We ran DFT (PBEsol) on tetragonal Rb2TeBr4I2 (space group I4/m, No. 87) and found that its bulk elastic modulus is 11 GPa.
When rhombohedral CaMgSbI (space group R-3m, No. 166) is calculated with r2SCAN with spin–orbit coupling, the r2SCAN gap with SOC is 1.66 eV.
We ran r2SCAN meta-GGA on a nearest-neighbor F_i–As_Si pair in alpha-quartz silica (space group P3_221, No. 154) (remark: the host may rearrange around As_Si–F_i(-2)) and found that its metastable (2−/−) double acceptor level above the valence band is 4.58 eV.
We ran MACE-MPA-0 (machine-learned potential) on tetragonal K3NbO4 (space group I4/mmm, No. 139) and found that its polycrystalline shear modulus in the Voigt-Reuss-Hill approximation is 36.36 GPa, its E_VRH is 92.09 GPa, its elastic modulus C11 is 143.4 GPa, its elastic modulus C12 is 42.61 GPa, its elastic modulus C13 is 40.58 GPa and its elastic modulus C33 is 79.91 GPa.